First-principles data

When rocksaline MgMoN$_{2}$ is calculated with AM05, the lowest zone-center optical phonon frequency (negative if imaginary) is 122.7 cm^-1, the ε$_{∞}$ (isotropic average) is 11.36 and the mean long-wavelength refractive index is 3.371.

We ran GFN1-xTB (tight binding) on In$_{4}$NP$_{2}$As [Cm, monoclinic] and found that its lowest zone-center optical phonon frequency (negative if imaginary) is 29.37 cm^-1.

When K2NiF4-type Ba$_{2}$ZrO$_{4}$ (-4.5% (001) biaxial strain, out-of-plane dimension fixed) is calculated with GGA-PBEsol, the lowest zone-center optical phonon frequency (negative if imaginary) is 102.6 cm^-1, the ε$_{∞}$ (isotropic average) is 4.656, the mean long-wavelength refractive index is 2.158 and the birefringence (n$_{e}$ − n$_{o}$) is 0.018.

We ran r²SCAN on Cr$_{2}$Mn$_{3}$Al [P4/mmm, tetragonal] (under 5 GPa) and found that its lowest zone-center optical phonon frequency (negative if imaginary) is 133.6 cm^-1.

When ScZrRuPt [F$\bar{4}$3m, cubic] (+1% equibiaxial strain in (001)) is calculated with GGA-PBEsol, the lowest zone-center optical phonon frequency (negative if imaginary) is 112.4 cm^-1.

When TiPtS$_{3}$Se [P3m1, trigonal] (-0.8% equibiaxial strain in (0001)) is calculated with rVV10, the lowest zone-center optical phonon frequency (negative if imaginary) is 34.21 cm^-1.

When wurtzite boron monophosphide is calculated with r²SCAN, the lowest zone-center optical phonon frequency (negative if imaginary) is 224.8 cm^-1.

We ran GGA-PBEsol on magnesium orthogermanate (Mg$_{2}$GeO$_{4}$) [Fd$\bar{3}$m, cubic] (-1% equibiaxial strain in (001)) and found that its lowest zone-center optical phonon frequency (negative if imaginary) is 200.8 cm^-1, its ε$_{∞}$ (isotropic average) is 3.429, its mean long-wavelength refractive index is 1.852 and its birefringence (n$_{e}$ − n$_{o}$) is 0.010. Experiment gives unstrained Mg2GeO4 (spinel, Fd-3m) a refractive index of 1.768 (at 589 nm).